Calculated properties

Ir2Sb2ScV in Pmn21 | HSE06 hybrid DFT | calculated minimum direct band gap: 1.39 eV | calculated band-gap energy (incl. SOC): 0.84 eV | calculated lowest direct bandgap including spin-orbit interaction: 1.35 eV
CsIO8S2 in C2/m | HSE06 hybrid DFT | calculated minimum direct band gap: 4.29 eV | calculated band-gap energy (incl. SOC): 4.05 eV | calculated lowest direct bandgap including spin-orbit interaction: 4.29 eV
PbS3Zr in Pnma | HSE06 hybrid DFT | calculated minimum direct band gap: 2.02 eV | calculated band-gap energy (incl. SOC): 2.00 eV | calculated lowest direct bandgap including spin-orbit interaction: 2.00 eV
Pu2Rb3Se6Tl in C2/m | HSE06 hybrid DFT | calculated minimum direct band gap: 0.61 eV
ordered Rb1.5Na0.5AgH3 in P-3m1 | HSE06 hybrid DFT | calculated minimum direct band gap: 3.07 eV | calculated band-gap energy (incl. SOC): 2.84 eV
Ag3O4PdY in Pnma | HSE06 hybrid DFT | calculated minimum direct band gap: 2.40 eV | mass per unit volume: 7.18 g/cc
B1 rubidium fluoride | r2SCANh | calculated minimum direct band gap: 7.48 eV [experiment: band gap 10.3 eV (NaCl structure)]
Br5K2MnNa in Cmc21 | HSE06 hybrid DFT | calculated minimum direct band gap: 4.80 eV
H6HgK2Pd in Fm-3m | HSE06 hybrid DFT | calculated minimum direct band gap: 1.58 eV | calculated band-gap energy (incl. SOC): 1.34 eV | calculated lowest direct bandgap including spin-orbit interaction: 1.34 eV
CaSiN2 in Pbca, on the r2SCAN structure | an optimally tuned hybrid | calculated minimum direct band gap: 5.34 eV [experiment: optical gap 4.16 eV (orthorhombic, powder, diffuse reflection spectrum)]
aluminum monoselenide (AlSe) in C2/m | HSE06 hybrid DFT | calculated minimum direct band gap: 2.84 eV | calculated band-gap energy (incl. SOC): 1.97 eV
Fr2EuAgBr6 in Fm-3m | HSE06 hybrid DFT | calculated minimum direct band gap: 0.69 eV